Simulation summary

crystal & symmetry & system & theory & enthalpy difference with respect to fcc [meV atom⁻¹] \\
\hline
Xe & R-3m & at 4 GPa & r2SCAN+D3(BJ) & -0.11 \\